r2SCAN, harmonic, at constant volume predicts that orthorhombic Na2AuAs in Cmcm has a harmonic heat capacity CV at 298 K (r2SCAN) of 96.4 J/(mol K).
r2SCAN, harmonic, at constant volume gives orthorhombic Mg2ScO3 in Immm a harmonic heat capacity CV at 298 K (r2SCAN) of 116.4 J/(mol K).
r2SCAN, harmonic, at constant volume gives tetragonal Mn3Pd9Ga3Al in P4/mmm a harmonic heat capacity CV at 298 K (r2SCAN) of 379 J/(mol K).
r2SCAN, harmonic, at constant volume gives orthorhombic Ti5Ir in Cmmm a harmonic heat capacity CV at 298 K (r2SCAN) of 140.4 J/(mol K).
r2SCAN, harmonic, at constant volume predicts that gamma-MoC has a harmonic heat capacity CV at 298 K (r2SCAN) of 34.4 J/(mol K). Experiment gives MoC (phase not stated) a heat capacity of 30.9 J/(mol K) (298.15 K).
r2SCAN, harmonic, at constant volume gives tetragonal Nb3B2 in P4/mbm (element: Nb) a harmonic heat capacity CV at 298 K (r2SCAN) of 97.5 J/(mol K).
r2SCAN, harmonic, at constant volume predicts that CsTa28Nb16Bi8 in P4/mmm (element: Cs) has a harmonic heat capacity CV at 298 K (r2SCAN) of 1277 J/(mol K).
r2SCAN, harmonic, at constant volume gives tetragonal TlSe in I4/mmm a harmonic heat capacity CV at 298 K (r2SCAN) of 49.2 J/(mol K). Experiment gives TlSe (α, I4/mcm) a heat capacity of 50.1 J/(mol K) (298.15 K, weighted average of two measurements).